DFT results

HfSi2O6 in C2/c was studied in r²SCAN, of the electrons alone, at long wavelengths, where its n_max − n_min equals 0.047 and its refr. index equals 1.711. BaRh6Si4 in #187 was studied in r²SCAN, where its elastic shear modulus equals 84.5 GPa, its Young's modulus equals 220 GPa, its Poisson coefficient equals 0.30, its ρ equals 8.67 g/cc, its bulk modulus equals 187 GPa and its A^U equals 0.17. Cs2Ge2Se5 in #15 was studied in r²SCAN+rVV10 shifted to the HSE06 gap, where its zero-frequency electronic refractive index equals 2.21, its clamped-ion dielectric permittivity ε(∞) equals 4.88, its refractive index at 589 nm equals 2.36, its long-wavelength birefringence equals 0.032, its double refraction for 589 nm light equals 0.046 and its E_onset (direct absorption, α = 1/μm) equals 2.89 eV. Within r²SCAN, Li3Y2MnS6 in #2 is found to have a calculated band gap of 0.3 eV. Within PBEsol, MnNi5 in P-62m (-2.25% biaxial strain in the (0001) plane) is found to have a total magnetic moment per atom of 0.9 Bohr magnetons per atom. SrCa3V4O12 in #6 was studied in r²SCAN+U, where its total magnetic moment per atom equals 0.0 Bohr magnetons per atom. Within r²SCAN+U, SrCo(PO4)2 in #2 is found to have a single-crystal elastic constant C11 of 55.2 GPa, a single-crystal elastic constant C12 of 18.1 GPa, a single-crystal elastic constant C13 of 40.2 GPa, a single-crystal elastic constant C22 of 70.0 GPa, a single-crystal elastic constant C23 of 31.8 GPa and a single-crystal elastic constant C33 of 101 GPa. Within r²SCAN+rVV10, a film of PbFCl-type BaHCl(001) on cubic GaAs(110) is found to have a work of separation of 0.197 J/m2, a shortest interatomic distance across the interface of 3.34 Å and an interfacial dipole energy of 0.00417 eV.